Computed values

At the r²SCAN+rVV10 level, Rb₂PtCl₆(111) covered by V(111) shows a shortest distance across the interface of 2.36 Å and a potential step due to the interface dipole of -1.83 eV.
At the r²SCAN+rVV10 level, rhombohedral Na₃NdBr₆ in R-3 shows a bulk modulus B of 15 GPa.
According to r²SCAN, orthorhombic YFe₄Si in Cmmm has an elastic modulus c11 of 226 GPa, an elastic modulus c12 of 56.1 GPa, an elastic modulus c13 of 91.3 GPa, an elastic modulus c22 of 230 GPa, an elastic modulus c23 of 75.8 GPa and an elastic modulus c33 of 260 GPa.
According to r²SCAN, hexagonal CaI₂ in P-62m has a maximum phonon frequency at Γ (simulation cell) of 137.1 cm^-1.